Simulation summary

Q: What does r²SCAN give for a random alloy of In2O2.938Se0.062 in Ia-3?
A: The mixing energy is 27.9 meV/atom, the interaction parameter is 2.278 eV per shared site, the density is 7.02 g/cm³ and the volume above Vegard's law is 0.0 %.

Q: What does HSE06+SOC give for SnHgS in P21/m?
A: The undoped conductivity over relaxation time (third, 300 K) is 4.3 ×10¹⁸ per Ω m s, the undoped conductivity over relaxation time (third, 600 K) is 5.8 ×10¹⁸ per Ω m s and the undoped conductivity over relaxation time (third, 900 K) is 8.0 ×10¹⁸ per Ω m s.

Task: estimate the LDA result for Al4P2AsSb in P3m1 (lattice fixed to that of Ga4P2AsSb).
Answer: theoretical smallest direct gap 0.446 eV

Task: estimate the r²SCAN+rVV10 with HSE06 band edges result for the tetragonal HgCdTe2(112) [zincblende (110)]/hexagonal BaAgSb(10-12) interface.
Answer: valence offset (film less substrate) -0.800 eV and conduction offset (film less substrate) -0.722 eV

Q: What does r²SCAN give for Ga3Sc2Ca in P4/mmm?
A: The resistivity times mean free path along worst axis is 39.9 ×10⁻¹⁶ Ω m².

Task: estimate the r²SCAN result for Zr3PbO4F6 in Fm-3m.
Answer: electron Frohlich coupling 4.26, electron polaron binding 248 meV, hole Frohlich coupling 3.17, hole polaron binding 181 meV, hole polaron mass 1.7 m_e and mean longitudinal polar phonon 55 meV

Task: estimate the r²SCAN+rVV10 result for 2H-WS2 in P63/mmc.
Answer: percent change of axes for 1 percent of volume (a) 0.11 and percent change of axes for 1 percent of volume (c) 0.79

Q: What does r²SCAN give for Ag2TiZr2 in Cmmm?
A: The absorption of a small sphere in water (400 to 700 nm) is 13 μm²/μm³ and the absorption of a small sphere in water (700 to 1350 nm) is 3.7 μm²/μm³.

Task: estimate the r²SCAN result for CuAu6Sn in C2/m.
Answer: width of hyperbolic range 0.00 eV and mean interband ε2 from 800 to 2500 nm 58

Task: estimate the DD-RSH-CAM result for interstitial hydrogen in T2-Al2MgC2 in P-3m1.
Answer: transition level above valence band (+1/-1) 1.89 eV and transition level below conduction band (+1/-1) 0.74 eV

Task: estimate the r²SCAN result for tricalcium tellurate (Ca3TeO6) in R-3.
Answer: bulk modulus 112 GPa

Q: What does r²SCAN+rVV10 give for NpGe2F8 in C2/m?
A: The field gradient Vzz (Ge) is -17.9 ×10²¹ V/m², the field gradient's asymmetry (Ge) is 0.34, the quadrupole coupling size (Ge) is 84.9 MHz and the highest NQR line (Ge) is 14.0 MHz.

Task: estimate the r²SCAN result for the largely disordered CaMo/amorphous Al2O3 interface, with 2 interfacial O atoms per nm² (remark: a learned potential made the glass).
Answer: work function of the parted electrode 2.957 eV and unrelaxed work of separation 3.340 J/m²

Q: What does r²SCAN+rVV10 give for tetragonal Ga2Te5(121)/monoclinic Ga2O3(100)?
A: The work of separation is 0.419 J/m², the shortest distance across is 2.03 Å and the interface dipole is 0.325 eV.

Task: estimate the r²SCAN+U result for PuFeSrO6 in P-31c.
Answer: electrons per atom (filled shells, Fe 3d) 5.6, band centre from the valence band top (filled shells, Fe 3d) -5.58 eV, electrons per atom (filled shells, Pu 6d) 1.6, band centre from the valence band top (filled shells, Pu 6d) -3.72 eV, electrons per atom (filled shells, Pu 5f) 4.7 and band centre from the valence band top (filled shells, Pu 5f) -2.13 eV

Q: What does r²SCAN give for FeTiGe in Pnma?
A: The formation energy is -0.51 eV per atom.

Task: estimate the r²SCAN result for Ni3Se4S2 in Pnnm.
Answer: formation energy -0.33 eV per atom

Task: estimate the r²SCAN+rVV10 result for the (111) face of Cr2AgTe4 in Fd-3m (terminated by half a layer of Cr, with Ag beneath).
Answer: work function 4.79 eV

Task: estimate the r²SCAN+SOC result for In2CdGeN4 in I-42m (remark: The undoped crystal's own electrons and holes change the coefficient by 10 μV/K or more up to 10¹⁹ per cm³ at 600 K and up to 10²⁰ at 900 K, and the second set's often at heavier doping and lower temperature too. Those values, of which some even have their sign reversed, hang on the gap, and on giving electrons and holes the same relaxation time. r2SCAN usually makes a gap too narrow. HSE06 gives these bands a gap of 1.16 eV).
Answer: undoped conductivity over relaxation time (a, 300 K) 0.00029 ×10¹⁸ per Ω m s, undoped conductivity over relaxation time (a, 600 K) 0.093 ×10¹⁸ per Ω m s, undoped conductivity over relaxation time (a, 900 K) 0.71 ×10¹⁸ per Ω m s, undoped conductivity over relaxation time (c, 300 K) 0.00037 ×10¹⁸ per Ω m s, undoped conductivity over relaxation time (c, 600 K) 0.11 ×10¹⁸ per Ω m s and undoped conductivity over relaxation time (c, 900 K) 0.83 ×10¹⁸ per Ω m s

Task: estimate the r²SCAN+U+rVV10 result for InMnIBr2 in P21/m.
Answer: mean Bader charge (Mn) 1.27 e, mean Bader charge (In) 0.64 e, mean Bader charge (I) -0.57 e and mean Bader charge (Br) -0.67 e

Q: What does GGA-PBEsol give for NiV3 in Pm-3n (-3% uniaxial deformation along [111])?
A: The density of states within about 0.2 eV of the Fermi level is 1.440 states/eV per atom, the energy relative to the unstrained cell is 7.870 meV/atom and the uniaxial stress, positive in tension is -6.814 GPa.

Task: estimate the GGA-PBEsol result for Ba4SbTe2I in I4/mmm.
Answer: hole mass (harmonic mean over directions) 0.321 m_e, shear modulus (Hill average) 16.00 GPa, Young's modulus (Hill average) 40.42 GPa, elastic constant C11 74.63 GPa and elastic constant C12 7.20 GPa

Task: estimate the r²SCAN+U+rVV10 result for MnGeO2 in P21.
Answer: formation energy -1.56 eV per atom

Q: What does r²SCAN give for Y3CaH6 in R-3m?
A: The bulk modulus is 61 GPa.